CrB3 (R-3m), spin-orbit: if heavy
functional: DFT (r2SCAN)
ρph(300 K) along the best-conducting direction (r2SCAN, SOC-corrected where applicable): 7.07 μΩ cm
resistivity anisotropy ρ_max/ρ_min (r2SCAN, with any spin-orbit correction): 2.29
phonon-limited electrical resistivity at 77 K from the Ziman formula: 0.47 μΩ cm
phonon-limited TCR at room temperature (r2SCAN, including any SOC correction): 0.488 % per K
τ_Drude (300 K, r2SCAN, SOC-corrected where applicable): 20.4 fs
Drude plasma frequency from r2SCAN, SOC-corrected where applicable: 4.61 eV

BaCuZn₁₂ (Fm3̄c, No. 226), spin-orbit: if heavy
functional: DFT (r2SCAN)
ρph(300 K) along the best-conducting direction (r2SCAN, SOC-corrected where applicable): 24.29 μΩ cm
resistivity anisotropy ρ_max/ρ_min (r2SCAN, with any spin-orbit correction): 1.00
phonon-limited electrical resistivity at 77 K from the Ziman formula: 4.11 μΩ cm
phonon-limited TCR at room temperature (r2SCAN, including any SOC correction): 0.356 % per K
τ_Drude (300 K, r2SCAN, SOC-corrected where applicable): 17.5 fs
Drude plasma frequency from r2SCAN, SOC-corrected where applicable: 3.39 eV

Ti₄SiC₃ MAX phase, spin-orbit: if heavy
functional: DFT (r2SCAN)
ρph(300 K) along the best-conducting direction (r2SCAN, SOC-corrected where applicable): 24.05 μΩ cm
resistivity anisotropy ρ_max/ρ_min (r2SCAN, with any spin-orbit correction): 1.29
electrical resistivity due to phonon scattering at 77 K in the Ziman approximation, using r2SCAN with any correction for spin-orbit interaction: 2.04 μΩ cm
phonon-limited TCR at room temperature (r2SCAN, including any SOC correction): 0.456 % per K
τ_Drude (300 K, r2SCAN, SOC-corrected where applicable): 12.5 fs
Drude plasma frequency from r2SCAN, SOC-corrected where applicable: 3.88 eV